DFT results

Formula & Symmetry & Theory & Result \\
\hline
La2ScAgO & P4/mmm & r2SCAN & unsigned quadrupole coupling constant (QCC) of O 1.59 MHz; highest pure quadrupole resonance frequency of oxygen 0.477 MHz \\
rubidium nickel rhodium fluoride RbNiRhF$_{6}$ & P312, No. 149 & r²SCAN+U & unsigned quadrupole coupling constant (QCC) of Ni 2.43 MHz; highest pure quadrupole resonance frequency of nickel 1.21 MHz; main component V$_{zz}$ of the EFG tensor at Rh -1.21 ×10²¹ V/m²; η of the EFG at Rh 0.00; main component V$_{zz}$ of the EFG tensor at F 12.5 ×10²¹ V/m²; η of the EFG at F 0.75 \\
C$_{2}$H$_{5}$Li$_{2}$NO$_{6}$S & Pna2$_{1}$, No. 33 & r²SCAN+rVV10 & unsigned quadrupole coupling constant (QCC) of S 1.88 MHz; highest pure quadrupole resonance frequency of sulfur 0.963 MHz \\
calcium nickel copper germanide Ca$_{2}$Ni$_{4}$CuGe$_{3}$ & P$\bar{4}$m2, No. 115 & r2SCAN & unsigned quadrupole coupling constant (QCC) of Cu 7.94 MHz; highest pure quadrupole resonance frequency of copper 3.97 MHz \\
intermetallic Ti$_{3}$Mn$_{2}$In & P4/mmm, No. 123 & r2SCAN & unsigned quadrupole coupling constant (QCC) of In 47.9 MHz; highest pure quadrupole resonance frequency of indium 7.98 MHz \\
CuCr$_{2}$O$_{4}$H & P$\bar{6}$m2, No. 187 & r²SCAN+U & unsigned quadrupole coupling constant (QCC) of Cr 5.17 MHz; highest pure quadrupole resonance frequency of chromium 2.63 MHz; main component V$_{zz}$ of the EFG tensor at H 0.44 ×10²¹ V/m²; η of the EFG at H 0.01; unsigned quadrupole coupling constant (QCC) of H 0.031 MHz; highest pure quadrupole resonance frequency of hydrogen 0.023 MHz \\
calcium lanthanum vanadium nitride Ca$_{2}$LaVN$_{4}$ & Pmn2$_{1}$, No. 31 & r2SCAN & unsigned quadrupole coupling constant (QCC) of La 14.2 MHz; highest pure quadrupole resonance frequency of lanthanum 2.86 MHz; main component V$_{zz}$ of the EFG tensor at V 3.47 ×10²¹ V/m²; η of the EFG at V 0.28; unsigned quadrupole coupling constant (QCC) of V 4.36 MHz; highest pure quadrupole resonance frequency of vanadium 0.927 MHz \\
sodium strontium iron chloride NaSrFe$_{2}$Cl$_{8}$ & C2/m, No. 12 & r²SCAN+U+rVV10 & unsigned quadrupole coupling constant (QCC) of Sr 24.1 MHz; highest pure quadrupole resonance frequency of strontium 3.96 MHz; main component V$_{zz}$ of the EFG tensor at Fe -6.78 ×10²¹ V/m²; η of the EFG at Fe 0.30 \\
intermetallic MoNi$_{3}$Pt$_{3}$ & P6$_{3}$/m, No. 176 & r2SCAN & unsigned quadrupole coupling constant (QCC) of Ni 8.49 MHz; highest pure quadrupole resonance frequency of nickel 4.90 MHz \\
chromium nickel germanide CrNi$_{14}$Ge & P4/mmm, No. 123 & r2SCAN & unsigned quadrupole coupling constant (QCC) of Ge 1.02 MHz; highest pure quadrupole resonance frequency of germanium 0.171 MHz \\
LiRuF4 & P21/c & r2SCAN & unsigned quadrupole coupling constant (QCC) of Ru 171 MHz; highest pure quadrupole resonance frequency of ruthenium 48.2 MHz \\
Mg3Pd2Zn2Ga4 & P-3m1 & r2SCAN & unsigned quadrupole coupling constant (QCC) of Zn 6.87 MHz; highest pure quadrupole resonance frequency of zinc 2.06 MHz \\
CrI$_{2}$·2H$_{2}$O & C2/m, No. 12 & r²SCAN+U+rVV10 & unsigned quadrupole coupling constant (QCC) of O 10.2 MHz; highest pure quadrupole resonance frequency of oxygen 2.92 MHz; main component V$_{zz}$ of the EFG tensor at H 3.70 ×10²¹ V/m²; η of the EFG at H 0.15; unsigned quadrupole coupling constant (QCC) of H 0.256 MHz; highest pure quadrupole resonance frequency of hydrogen 0.201 MHz \\
intermetallic Ti$_{4}$NiRu & P4/mmm, No. 123 & r2SCAN & unsigned quadrupole coupling constant (QCC) of Ru 8.81 MHz; highest pure quadrupole resonance frequency of ruthenium 2.64 MHz \\
strontium iridium arsenide SrIr$_{2}$As$_{2}$ & I4/mmm, No. 139 & r2SCAN & unsigned quadrupole coupling constant (QCC) of As 40.9 MHz; highest pure quadrupole resonance frequency of arsenic 20.5 MHz \\
strontium niobium fluoride SrNb$_{2}$F$_{11}$ & Ibam, No. 72 & r2SCAN & unsigned quadrupole coupling constant (QCC) of Nb 66.1 MHz; highest pure quadrupole resonance frequency of niobium 10.2 MHz \\
GdBiO4 & C2/c & r2SCAN & unsigned quadrupole coupling constant (QCC) of Bi 193 MHz; highest pure quadrupole resonance frequency of bismuth 32.2 MHz \\
PdGa2Al & Cmcm & r2SCAN & unsigned quadrupole coupling constant (QCC) of Ga 6.42 MHz; highest pure quadrupole resonance frequency of gallium 3.35 MHz; main component V$_{zz}$ of the EFG tensor at Al 3.48 ×10²¹ V/m²; η of the EFG at Al 0.99; unsigned quadrupole coupling constant (QCC) of Al 12.4 MHz; highest pure quadrupole resonance frequency of aluminum 3.27 MHz \\
intermetallic Sc$_{3}$Mg$_{3}$Pt$_{2}$ & P$\bar{6}$2m, No. 189 & r2SCAN & unsigned quadrupole coupling constant (QCC) of Mg 7.79 MHz; highest pure quadrupole resonance frequency of magnesium 2.10 MHz \\
orthorhombic perovskite SrTcO$_{3}$ & Pnma, No. 62 & r2SCAN & unsigned quadrupole coupling constant (QCC) of Tc 1.08 MHz; highest pure quadrupole resonance frequency of technetium 0.176 MHz \\
intermetallic ScZrPd$_{2}$Sn$_{2}$ & R3m, No. 160 & r2SCAN & unsigned quadrupole coupling constant (QCC) of Zr 2.69 MHz; highest pure quadrupole resonance frequency of zirconium 0.806 MHz \\
Sc12Ni6Te & Im-3 & r2SCAN & unsigned quadrupole coupling constant (QCC) of Ni 34.1 MHz; highest pure quadrupole resonance frequency of nickel 19.6 MHz; main component V$_{zz}$ of the EFG tensor at Te 0.00 ×10²¹ V/m² \\
intermetallic VMo$_{2}$Cr & P4/mmm, No. 123 & r2SCAN & unsigned quadrupole coupling constant (QCC) of Mo 0.701 MHz; highest pure quadrupole resonance frequency of molybdenum 0.198 MHz; main component V$_{zz}$ of the EFG tensor at Cr 0.74 ×10²¹ V/m²; η of the EFG at Cr 0.00; unsigned quadrupole coupling constant (QCC) of Cr 2.69 MHz; highest pure quadrupole resonance frequency of chromium 1.34 MHz \\
Ca$_{2}$Pd$_{4}$Ge$_{3}$Sb & P$\bar{4}$m2, No. 115 & r2SCAN & unsigned quadrupole coupling constant (QCC) of Sb 223 MHz; highest pure quadrupole resonance frequency of antimony 66.8 MHz \\
calcium iridium bismuth nitride Ca$_{2}$IrBiN & P4/mmm, No. 123 & r2SCAN & unsigned quadrupole coupling constant (QCC) of Bi 462 MHz; highest pure quadrupole resonance frequency of bismuth 76.9 MHz; main component V$_{zz}$ of the EFG tensor at N -5.56 ×10²¹ V/m²; η of the EFG at N 0.00; unsigned quadrupole coupling constant (QCC) of N 2.75 MHz; highest pure quadrupole resonance frequency of nitrogen 2.06 MHz \\
intermetallic ZnGa$_{8}$Al$_{2}$ & C2/m, No. 12 & r2SCAN & unsigned quadrupole coupling constant (QCC) of Al 1.68 MHz; highest pure quadrupole resonance frequency of aluminum 0.471 MHz \\
lanthanum magnesium antimonide La$_{2}$MgSb$_{4}$ & P$\bar{4}$m2, No. 115 & r²SCAN+rVV10 & unsigned quadrupole coupling constant (QCC) of Mg 3.11 MHz; highest pure quadrupole resonance frequency of magnesium 0.934 MHz \\
strontium manganese niobium oxide Sr$_{2}$MnNbO$_{6}$ & C2/c, No. 15 & r²SCAN+U & unsigned quadrupole coupling constant (QCC) of Mn 32.1 MHz; highest pure quadrupole resonance frequency of manganese 9.45 MHz; main component V$_{zz}$ of the EFG tensor at Nb 1.87 ×10²¹ V/m²; η of the EFG at Nb 0.94; unsigned quadrupole coupling constant (QCC) of Nb 14.5 MHz; highest pure quadrupole resonance frequency of niobium 2.23 MHz \\
magnesium gallium selenide MgGa$_{2}$Se$_{4}$ & I$\bar{4}$2m, No. 121 & r²SCAN+rVV10 & unsigned quadrupole coupling constant (QCC) of Ga 0.685 MHz; highest pure quadrupole resonance frequency of gallium 0.343 MHz; main component V$_{zz}$ of the EFG tensor at Se -24.5 ×10²¹ V/m²; η of the EFG at Se 0.63 \\
intermetallic Ni$_{2}$Cu & I4/mmm, No. 139 & r2SCAN & unsigned quadrupole coupling constant (QCC) of Cu 1.60 MHz; highest pure quadrupole resonance frequency of copper 0.798 MHz \\
CaLaGe2 & Amm2 & r2SCAN & unsigned quadrupole coupling constant (QCC) of La 24.7 MHz; highest pure quadrupole resonance frequency of lanthanum 5.23 MHz \\
Ra$_{2}$LaCu$_{2}$TaO$_{8}$ & P4/mmm, No. 123 & r²SCAN+U & unsigned quadrupole coupling constant (QCC) of Ta 1701 MHz; highest pure quadrupole resonance frequency of tantalum 364 MHz \\